Computed values

Compound & Space group & Case & Method & Remark & Specific surface energy [J m-2] \\
\hline
Al$_2$InNP$_2$ (100) surface & Imm2 & t$_{film}$ = 3.8 Å & r²SCAN+D4 & - & 0.9 \\
TiThGe$_3$ (11-20) surface & P6$_3$/mmc & - & r²SCAN & - & 1.3 \\
Ni$_4$Pt$_3$ (11-20) surface & R3m & t$_{film}$ = 5.3 Å & MEAM (force field) & - & 2.0 \\
RuTh$_3$Te$_2$ (111) surface & Cmcm & - & r²SCAN+rVV10 & - & 1.1 \\
PtFe$_8$ (310) surface & I4/mmm & - & r²SCAN & - & 2.4 \\
AlPd$_6$V (111) surface & P4/mmm & - & r²SCAN & - & 1.8 \\
Ir$_2$Bi$_5$O$_{12}$ (100) surface & C2/m & outermost layer 2 Bi, subsurface 2 O & r²SCAN & - & 0.6 \\
Sr2AgIn3 & Cm & (001) surface & r²SCAN & - & 0.6 \\
Ni3B & Pnma & (021) surface, no spin & LDA & - & 2.9 \\
SnTi$_4$C$_3$ (10-10) surface & P6$_3$/mmc & - & r²SCAN+rVV10 & - & 2.3 \\
YOF & Pnma & (100) surface, ending in O over Y & r²SCAN & - & 1.2 \\
Li2Sc3Zr5N9 & P2/m & (001) surface & r²SCAN & - & 0.5 \\
GaV$_2$C (10-11) surface & P6$_3$/mmc & - & r²SCAN & - & 2.3 \\
GaY$_2$SiI$_2$ (0001) surface & P3m1 & - & r²SCAN & - & 0.0 \\
Ga$_3$Ca$_7$N$_2$ (100) surface & Cmmm & - & r²SCAN+rVV10 & - & 0.8 \\
MgBa$_3$Te$_2$S$_3$ (100) surface & P2$_1$ & - & r²SCAN+rVV10 & - & 0.3 \\
LiAgMoO4 & I-4 & (100) surface, 5.0 Å film & r²SCAN+rVV10 & - & 0.4 \\
hafnium oxide (HfO$_2$) & Pnma & (001) facet & r²SCAN & - & 0.8 \\
Ni$_5$Mg$_5$Sb (0001) surface & P3m1 & spin-unpolarized & r²SCAN & - & 1.0 \\
Al$_2$MnSi (10-10) surface & P6$_3$/mmc & - & r²SCAN & - & 1.5 \\
SnY$_2$C (10-10) surface & P6$_3$/mmc & t$_{film}$ = 9.3 Å & GGA-PBEsol & - & 1.4 \\
WVGe$_4$ (110) surface & C2/m & t$_{film}$ = 9.1 Å & LDA & doubtful: it includes the strain energy of another functional's geometry & 1.9 \\
Hg$_3$Hf$_5$ (411) surface & I4/mcm & - & r²SCAN & - & 1.6 \\
ReTeSe (100) surface & F-43m & - & r²SCAN+rVV10 & - & 0.8 \\